First-principles data

r2SCAN+rVV10 predicts that monoclinic HfCe₂Sr₃P₆ in C2/m has a heat of formation of -1.46 eV per atom.

DFT-LDA gives trigonal Zn₂LuSrSi₂ in P3̄m1 a heat of formation of -0.54 eV per atom.

DFT-LDA gives tetragonal Ga₂PtSrSi in I4mm (remark: doubtful: it includes the strain energy of another functional's geometry) a heat of formation of -0.71 eV per atom.

revPBE+D3 gives trigonal cesium hexafluorohafnate in P3̄m1 a heat of formation of -3.42 eV per atom.

r2SCAN+U predicts that monoclinic AlMn₂O₂F₃ in Cm has a heat of formation of -2.92 eV per atom.

r2SCAN meta-GGA gives tetragonal Ta₉O₂₅P in I4̄ a heat of formation of -3.04 eV per atom.

r2SCAN+rVV10 predicts that rhombohedral Na₃RbO₂ in R3̄m has a heat of formation of -1.29 eV per atom.

r2SCAN meta-GGA predicts that In4Ga2Sb3As3 in P3m1 has a heat of formation of -0.27 eV per atom.